* Hg4MnSe2Te3 (space group Imm2): DFT (r2SCAN) (remark: not the ground state) cell volume 645.8 Å³, number of atoms in the cell 20
* VNi5 (space group Cmmm): MEAM (force field) (remark: doubtful: it relaxed to a cell whose proportions differ from the given one's by over 8%) cell volume V (Z = 2) 139.8 Å³, volume per atom 11.65 Å³
* LiIn (space group Fd-3m): DFT (r2SCAN) volume of the conventional unit cell (16 atoms) 315.6 Å³
* Na4CaSb2 (space group R-3m): DFT (PBEsol) volume of the unit cell (hexagonal axes, 21 atoms) 587.9 Å³, volume per atom 28.00 Å³
* Pd (space group I4/mmm): DFT (PBEsol) cell volume V 29.46 Å³, number of atoms in the cell 2
* gamma-gallium selenide (space group R3m): r²SCAN+D4 volume of the unit cell (hexagonal axes, 12 atoms) 295.8 Å³
* K3Au3As2 (space group R-3m): DFT (r2SCAN) unit-cell volume (hexagonal axes, 24 atoms) 664.3 Å³
* ordered In0.5Al0.5Se (space group C2/c): SevenNet-l3i5 (machine-learned potential) (remark: doubtful: it relaxed to a cell whose proportions differ from the given one's by over 8%) volume of the conventional unit cell (16 atoms) 443.8 Å³
* Ba3ZnCdSb4 (space group Cm): SCAN+rVV10 conventional cell volume 608.8 Å³, number of formula units Z 2
* manganese dioxide (space group C2/m): DFT (PBE) unit-cell volume 284.1 Å³, number of atoms in the cell 30
* lonsdaleite (carbon) (space group P63/mmc): PET-OMAD-S (machine-learned potential) cell volume (4 atoms) 22.56 Å³, volume per atom 5.640 Å³
* AgTeSe2 (space group I4/mmm): DFT (r2SCAN) unit cell volume (Z = 2) 187.8 Å³, volume per atom 23.47 Å³
* Ti2CN (space group P3m1): rev-vdW-DF2 unit cell volume 117.3 Å³, number of formula units Z 3, volume per atom 9.776 Å³
* In4GaP4As (space group Imm2): DFT (r2SCAN) conventional cell volume 502.1 Å³, number of formula units Z 2, volume per atom 25.11 Å³
* AgTi6S12 (space group P-31m): r²SCAN+rVV10 volume of the conventional unit cell 364.4 Å³, number of atoms in the cell 19, volume per atom 19.18 Å³
* CsNdS2 (space group P63/mmc): r²SCAN+rVV10 cell volume (8 atoms) 246.6 Å³
* Pd2In (space group C2/m): DFT (PBEsol) unit cell volume (12 atoms) 193.7 Å³
* Hf2S3Te (space group P3m1): vdW-DF3-opt2 cell volume 142.4 Å³, number of formula units Z 1, volume per atom 23.73 Å³
* PuCu2Si2 (space group I4/mmm): MACE-MPA-0 (machine-learned potential) conventional cell volume (10 atoms) 160.6 Å³
* Y2AsN (space group P4/mmm): hybrid DFT (HSE06) conventional cell volume 79.57 Å³, number of atoms in the cell 4
* In4Al3GaS3Se5 (space group Pm): PET-OMAD-S+D3(BJ) (machine-learned potential) unit cell volume 388.5 Å³, number of formula units Z 1
* SnSeTe (space group P3m1): optB88-vdW unit cell volume (3 atoms) 88.61 Å³
* Cs2CoZn2O4 (space group C2/c): PBE+U conventional cell volume 631.1 Å³, number of formula units Z 4, volume per atom 17.53 Å³
* Cs2Pb2BrCl5 (space group I4/mmm): DFT (PBEsol) unit cell volume 721.7 Å³, number of formula units Z 2